Computed values

Task: estimate the r2SCAN + SOC result for C14H16O4S (P-1).
Answer: SOC-induced valence-band spin splitting 0.00 meV, linear-in-k valence-band spin-splitting parameter 0.00 eV Å, CB spin splitting 0.00 meV and spin-splitting parameter α of the conduction band 0.00 eV Å

Q: What does r2SCAN + SOC give for AlIn2NaF6 (#225)?
A: The SOC-induced valence-band spin splitting is 0.00 meV, the linear-in-k valence-band spin-splitting parameter is 0.00 eV Å, the CB spin splitting is 0.00 meV and the spin-splitting parameter α of the conduction band is 0.00 eV Å.

Q: What does r2SCAN + SOC give for Al2P4S13 (P-1)?
A: The SOC-induced valence-band spin splitting is 0.00 meV, the linear-in-k valence-band spin-splitting parameter is 0.00 eV Å, the CB spin splitting is 0.00 meV and the spin-splitting parameter α of the conduction band is 0.00 eV Å.

Q: What does r2SCAN + SOC give for Ga2MgTe4 (#121)?
A: The SOC-induced valence-band spin splitting is 0.00 meV, the linear-in-k valence-band spin-splitting parameter is 0.25 eV Å, the CB spin splitting is 0.00 meV and the spin-splitting parameter α of the conduction band is 0.25 eV Å.

Task: estimate the r2SCAN + SOC result for TlPbBiCl6 (P-31c).
Answer: SOC-induced valence-band spin splitting 0.00 meV, linear-in-k valence-band spin-splitting parameter 0.00 eV Å, CB spin splitting 0.00 meV and spin-splitting parameter α of the conduction band 0.00 eV Å

Task: estimate the r2SCAN + SOC result for Cs5SiP3 (Pnma).
Answer: SOC-induced valence-band spin splitting 0.00 meV, linear-in-k valence-band spin-splitting parameter 0.00 eV Å, CB spin splitting 0.00 meV and spin-splitting parameter α of the conduction band 0.00 eV Å

Q: What does r2SCAN + SOC give for Cd2Na2TeO6 (#12)?
A: The SOC-induced valence-band spin splitting is 0.00 meV, the linear-in-k valence-band spin-splitting parameter is 0.00 eV Å, the CB spin splitting is 0.00 meV and the spin-splitting parameter α of the conduction band is 0.00 eV Å.

Task: estimate the r2SCAN + SOC result for C42H18F8O4 (#2).
Answer: SOC-induced valence-band spin splitting 0.00 meV, linear-in-k valence-band spin-splitting parameter 0.00 eV Å, CB spin splitting 0.00 meV and spin-splitting parameter α of the conduction band 0.00 eV Å

Task: estimate the r2SCAN + SOC result for Rb2S2 (P-62m).
Answer: SOC-induced valence-band spin splitting 0.00 meV and CB spin splitting 0.00 meV

Task: estimate the r2SCAN + SOC result for C14H14N2O4S (#2).
Answer: SOC-induced valence-band spin splitting 0.00 meV, linear-in-k valence-band spin-splitting parameter 0.00 eV Å, CB spin splitting 0.00 meV and spin-splitting parameter α of the conduction band 0.00 eV Å

Q: What does r2SCAN + SOC give for RhSbP (#14)?
A: The SOC-induced valence-band spin splitting is 0.00 meV, the linear-in-k valence-band spin-splitting parameter is 0.00 eV Å, the CB spin splitting is 0.00 meV and the spin-splitting parameter α of the conduction band is 0.00 eV Å.

Task: estimate the r2SCAN + SOC result for KLaMgS3 (Pnma).
Answer: SOC-induced valence-band spin splitting 0.00 meV, linear-in-k valence-band spin-splitting parameter 0.00 eV Å, CB spin splitting 0.00 meV and spin-splitting parameter α of the conduction band 0.00 eV Å